Computed values

formula; symmetry; method; result
Ag2Au4Y; I4/mmm, no. 139; PET-MAD-S 1.6 (machine-learned potential); unit cell volume (14 atoms) 272.9 Å³
La4N2Se3; C2/c, no. 15; r2SCAN meta-GGA; "unit-cell volume (Z = 4) 920.5 Å³; volume per atom 25.57 Å³"
AsB3PSb; P3m1, no. 156; DFT (PBEsol); cell volume (Z = 1) 85.98 Å³
C5H5F3GaN; P21/c; PET-MAD-S 1.6+D3(BJ) (machine-learned potential); unit cell volume (Z = 4) 619.2 Å³
In4S5; C2/m, no. 12; r2SCAN meta-GGA; "volume of the conventional unit cell 875.5 Å³; number of formula units Z 4; volume per atom 24.32 Å³"
CsTa3O6(SeO3)2; P-3m1; HSE06 hybrid DFT; "unit cell volume 288.9 Å³; number of formula units Z 1; volume per atom 16.05 Å³"
CuFr2Li2Po4Zn; C222, no. 21; mBEEF; volume of the conventional unit cell (20 atoms) 681.7 Å³
NbO5Ta; I4mm, no. 107; SevenNet-0 (machine-learned potential); "cell volume 272.7 Å³; number of formula units Z 2"
OSZr; P2_13, no. 198; r2SCAN meta-GGA; "unit cell volume 187.4 Å³; number of atoms in the cell 12"
AlGaLi2O4; C2/m, no. 12; DFT-LDA; "cell volume 130.6 Å³; number of formula units Z 2; volume per atom 8.161 Å³"
BaPtSn; P-6m2, no. 187; DFT (PBEsol); conventional cell volume (3 atoms) 86.02 Å³
CaAs2O6; P63/mcm; r2SCAN meta-GGA; unit-cell volume (18 atoms) 208.1 Å³